Simulation summary

- Sr3MoO6 (P21/c): r²SCAN average QTAIM charge of Sr 1.61 e, average QTAIM charge of Mo 2.89 e, average QTAIM charge of O -1.29 e
- Mo2Cu (I4/mmm), on the lattice of Mo2Al: TPSS electronic density of states near the Fermi level (within about 0.2 eV) 1.055 states/eV per atom, mean magnitude of the group velocity on the Fermi surface 2.958 10⁵ m/s
- Si, zinc-cobalt pair (Zn_Si–Co_i): HSE (remark: another spin is within 0.1 eV) total magnetisation (charge state 0) 1 Bohr magnetons
- Zr4CuAu (P4/mmm): r²SCAN shear elastic modulus 46.9 GPa, Young's modulus 124 GPa, Poisson coefficient 0.33, ρ 8.55 g/cm³, bulk modulus under hydrostatic loading 120 GPa, universal elastic anisotropy index 0.82
- La6In2NF (Fm-3m): r2SCAN+rVV10 reflectance at 450 nm 57 %, reflectance at 550 nm 55 %, reflectance at 633 nm 63 %, reflectance at 650 nm 63 %
- P63/mmc Zr(10-11) on Pnnm InS(101): r2SCAN+rVV10 (remark: this method failed a lab check: work of separation) work of separation 3.05 J/m^2
- 4H-SiC (P63mc), germanium-hydrogen pair (Ge_Si–H_i): HSE metastable (+1/0) defect level above the top of the valence band 2.39 eV, metastable donor ionization energy (+1/0) 0.75 eV, metastable acceptor ionization energy (0/−1) 1.22 eV, metastable (0/−1) defect level below the bottom of the conduction band 1.92 eV
- NaSbTe2 (R3m): GGA-PBEsol C13 18.77 GPa, C33 52.71 GPa, C44 10.21 GPa, Poisson's ratio νH in the Hill approximation 0.306, isotropic aggregate VP 3.080 km s⁻¹, S-wave velocity of the polycrystalline material 1.629 km s⁻¹
- Co3SnO8 (P63mc): r2SCAN+U shifted to the HSE06 gap long-wavelength index of refraction 2.66, optical permittivity ε_opt 7.06, RI at 589 nm 2.97, long-wavelength birefringence 0.266, birefringence at 589 nm 0.356, direct absorption onset at α = 1 μm⁻¹ 2.57 eV
- rhombohedral RbNdSe2 (0001)/tetragonal Bi2O2Se (103): r2SCAN+rVV10 work of separation 0.247 J/m^2, d_min (film–substrate) 2.89 angstrom, interfacial dipole shift -1.62 eV
- Ti4N3 (I4/mmm): r²SCAN calculated VBM–CBM gap 0.00 eV
- Mg2CdZn2Se5 (I-4m2): HSE calculated VBM–CBM gap 2.49 eV
- Ru5Ga4Ge (P4/mmm): r²SCAN mean Ru Bader volume 16.0 Å^3, mean Ga Bader volume 10.8 Å^3, mean Ge Bader volume 11.7 Å^3
- CuGaI4 (I-4): r2SCAN+rVV10 me* in the ab plane 0.78 m0, electron effective mass along c 1.2 m0
- NaLiSrSiO4 (I-4), -2% biaxial strain in the (001) plane: DFT-LDA average electronic part of the relative permittivity 3.009, directionally averaged long-wavelength refractive index 1.735, birefringence Δn (ne − no) 0.021
- Cs3Eu2F9 (P-3m1): r2SCAN+rVV10 ρ 4.81 g/cm³, decomposition energy ΔEd (compound minus competing phases) 88 meV per atom, crystal binding energy relative to isolated atoms 4.58 eV/atom